DFT results

CaRh₂ [Fd3̄m, #227] by DFT-r2SCAN => highest phonon energy 32 meV
Mg₂In₂Se₅ [P3̄m1, #164], point defect V(Mg), Δμ at the growth limit of lowest defect ΔHf by r2SCAN+rVV10 with HSE06 band edges => formation energy with Fermi level at valence band top (charge +4) 0.31 eV, formation energy with Fermi level at valence band top (charge +3) 0.37 eV, formation energy with Fermi level at valence band top (charge +2) 0.72 eV, formation energy with Fermi level at valence band top (charge +1) 2.03 eV, formation energy with Fermi level at valence band top (charge 0) 1.77 eV, formation energy with Fermi level at valence band top (charge -1) 2.46 eV
MgSiF₆ (magnesium hexafluorosilicate) [Fm3̄m, #225] by DFT-r2SCAN => lowest optical phonon at the zone centre (negative if imaginary) -56.57 cm⁻¹, mean electronic relative permittivity 1.810, long-wavelength refractive index (mean over directions) 1.345, birefringence (extraordinary less ordinary index) 0.000
AgMgInSe3 [Cm], electrons by r2SCAN+SOC (remark: The undoped crystal's own electrons and holes change the coefficient by 10 μV/K or more up to 10¹⁸ per cm³ at 900 K, and the second set's often at heavier doping and lower temperature too. Those values hang on the gap, and on giving electrons and holes the same relaxation time. r2SCAN usually makes a gap too narrow. HSE06 gives these bands a gap of 1.21 eV) => highest power factor over relaxation time (300 K) 1.5 ×10¹⁰ W/(m K² s), highest power factor over relaxation time (600 K) 4.0 ×10¹⁰ W/(m K² s), highest power factor over relaxation time (900 K) 7.2 ×10¹⁰ W/(m K² s)
LiCuH₂ [R3̄m, #166] by DFT-r2SCAN => density 3.40 g/cm³, energy above competing phases 103 meV/atom, cohesive energy 2.67 eV/atom
(010)-oriented WRu₃ surface [Pmmn, #59], top layer half a layer of Ru, then WRu by DFT-r2SCAN => tensile surface stress averaged over directions 2.1 N/m
CuB₂O₄ (copper metaborate) [P1̄, #2] by r2SCAN+DMFT at 600 K => magnetic ions' share of the states at the poorer edge of the gap by DMFT, taken as 0 if there is no gap or a wide band sets it 47 %
2H-molybdenum sulfide selenide by DFT-r2SCAN => rms displacement along one axis (S, 0 K) 4.5 pm, rms displacement along one axis (S, 300 K) 7.5 pm, rms displacement along one axis (Se, 0 K) 3.7 pm, rms displacement along one axis (Se, 300 K) 7.3 pm, rms displacement along one axis (Mo, 0 K) 3.2 pm, rms displacement along one axis (Mo, 300 K) 6.4 pm
LaPd₂P [Cmcm, #63] by DFT-r2SCAN => plasma frequency 3.33 eV, rms Fermi velocity 3.54 ×10⁵ m/s, resistivity times mean free path 17.1 ×10⁻¹⁶ Ω m², lowest plasma frequency 3.01 eV, highest plasma frequency 3.75 eV, resistivity times mean free path along best axis 14.9 ×10⁻¹⁶ Ω m²
KPu(SO₄)₂ [P1̄, #2] by DFT-r2SCAN => energy above hull 0.0 meV/atom, cohesive energy 4.91 eV/atom, density 5.00 g/cm³, formation energy with spin-orbit coupling -2.169 eV/atom
Zn₂NiAsO₆ [C2/c, #15] by r2SCAN+U and HSE06 => highest polar longitudinal frequency 788 cm-1
SrYRh₆B₄ [Pmmm, #47] by DFT-r2SCAN => resistivity times mean free path along worst axis 25.9 ×10⁻¹⁶ Ω m², spin polarisation of current 10 %
K₂LiCoH₆ [P3̄m1, #164], at a temperature of 300 K by DFT-r2SCAN => lattice thermal conductivity (a) 5.3 W/(m K), lattice thermal conductivity (b) 5.3 W/(m K), lattice thermal conductivity (c) 12 W/(m K)
Ag₃In₂GaSe₆ [C2, #5] by r2SCAN+rVV10 => elastic constant (C44) 15.8 GPa, elastic constant (C55) 9.0 GPa, elastic constant (C66) 16.6 GPa, elastic constant (C15) 0.0 GPa, elastic constant (C25) 0.0 GPa, elastic constant (C35) -0.1 GPa
Mn₃Ni₂ [P4/mmm, #123] by DFT-r2SCAN => percent change of axes for 1 percent of volume (a) 0.30, percent change of axes for 1 percent of volume (c) 0.39
Y4BSeS2 [Imma], Imma order with 62% unlike pairs by N12 => density of states within about 0.4 eV of the Fermi level 0.326 states/eV per atom
CaV(CO₃)₂ [R3̄, #148] by r2SCAN+U => energy above hull 15 meV/atom, density 3.19 g/cm³
V on a GaN(0001) substrate by DFT-r2SCAN => interface energy -0.62 J/m²
BaRhSeO6 [P312], on the lattice of BaRhTeO6 by optPBE-vdW => net magnetic moment 0.1 μB per atom
Hf₂MoO₆ [P2₁/c, #14], nonmagnetic calculation by r2SCAN+rVV10 => formation energy -3.2 eV per atom
hexagonal YGaO3 [P63cm] by DFT-HSE06 => calculated band gap 4.7 eV
La₆ZnBi₂ [P6̄2m, #189] by r2SCAN+rVV10 => states at the Fermi level per eV per atom of its element (La 5d) 0.61, states at the Fermi level per eV per atom of its element (La 4f) 0.067, states at the Fermi level per eV per atom of its element (Zn 3d) 0.012, states at the Fermi level per eV per atom of its element (Bi 6s) 0.006, states at the Fermi level per eV per atom of its element (Bi 6p) 0.16
Ca₂MgIrO₆ [C2/m, #12] by DFT-r2SCAN => energy above hull 20 meV/atom, cohesive energy 5.30 eV/atom, density 5.66 g/cm³, formation energy with spin-orbit coupling -2.305 eV/atom
AsGa₃N₄ [Pmm2, #25] by DFT-PBEsol (remark: without LO-TO splitting) => highest zone-center phonon frequency 644 cm⁻¹